DFT results

La2Sn2Te [I4/mmm] / BEEF-vdW / total spin moment: 0.00 μB per formula unit
Fe3Mn [P2/m] / DFT (PBEsol) (remark: another spin order may be lower) / total spin moment: 7.09 μB per formula unit
LiNdO2 [P21/c] / DFT (r2SCAN) (remark: 4f moments left out) / total spin moment: 0.00 μB per formula unit
UFeAs2 [P4/nmm] / PBEsol+SOC (remark: doubtful) / total spin moment: 0.06 μB per formula unit
Tl3CrU3S8 [R-3m] / r2SCAN+rVV10 / total spin moment: 11.00 μB per formula unit
CuGaCl4 [P-43n] / hybrid DFT (HSE06) / total spin moment: 0.00 μB per formula unit
AcHO [P-43m] / DFT (r2SCAN) / total spin moment: 0.00 μB per formula unit
AuCu3-type ThSn3 [Pm-3m] / DFT (PBE) / total spin moment: 0.00 μB per formula unit
MnCoNiIn [F-43m] / DFT (PBEsol) / total spin moment: 4.97 μB per formula unit
CaLuMg2Ni8 [R3m] / DFT (r2SCAN) (remark: the magnetic order is undecided) / total spin moment: 1.99 μB per formula unit
LaCrAsO [P4/nmm] / DFT (r2SCAN) / total spin moment: 0.00 μB per formula unit
Ni2Pd3Au2O8 [P-1] / r2SCAN+U (remark: the magnetic order is undecided) / total spin moment: 2.00 μB per formula unit
SrPtIn2 [Cmcm] / r2SCAN+rVV10 / total spin moment: 0.00 μB per formula unit
CrMnFe [P-3m1] / DFT (r2SCAN) / total spin moment: 0.00 μB per formula unit
Cs3InF6 [Fm-3m] / r2SCAN+rVV10 / total spin moment: 0.00 μB per formula unit
LaThB4C2 [R-3m] / DFT (PBEsol) / total spin moment: 0.00 μB per formula unit
Tl2Mo3Te3 [P-6m2] / r2SCAN+rVV10 (remark: the magnetic order is undecided) / total spin moment: 0.38 μB per formula unit
BePt4S5 [P-4m2] / DFT (r2SCAN) / total spin moment: 0.00 μB per formula unit
half-Heusler TiRhSb [F-43m] / DFT (r2SCAN) / total spin moment: 0.00 μB per formula unit
CaSbO2I [P2_1/m] / r2SCAN+rVV10 / total spin moment: 0.00 μB per formula unit
Cr3Te2Se2 [C2/m] / DFT (PBEsol) (remark: other calculations of this phase find no net moment) / total spin moment: 9.93 μB per formula unit
Fe3CrO6 [Cm] / hybrid DFT (HSE06) (remark: the magnetic order is undecided) / total spin moment: 0.00 μB per formula unit
BiI3-type VBr3 / DFT (PBE) (remark: other calculations of this phase find no net moment) / total spin moment: 2.0 μB per formula unit
NaSbTe3O12·H2O [P1] / DFT (r2SCAN) / total spin moment: 0.00 μB per formula unit
LaCl [Fm-3m] / DFT (PBE) / total spin moment: 0.00 μB per formula unit
W2Mn3Si [P6_3/mmc] / DFT (PBEsol) (remark: other calculations of this phase find no net moment) / total spin moment: 3.82 μB per formula unit
Y7Rh5Te8 [Amm2] / r2SCAN+rVV10 / total spin moment: 0.00 μB per formula unit
CdGeO3 [I-4] / DFT (r2SCAN) / total spin moment: 0.00 μB per formula unit
Fe2F5 [P2/m] / DFT (r2SCAN) / total spin moment: 0.00 μB per formula unit
CsNaH2 [P6_3/mmc] / r2SCAN+rVV10 / total spin moment: 0.00 μB per formula unit
CrSbO4 [Cmcm] / DFT (PBEsol) (remark: not the ground state) / total spin moment: 2.88 μB per formula unit
YCo2Zn10 [Fmmm] / DFT (r2SCAN) / total spin moment: 2.96 μB per formula unit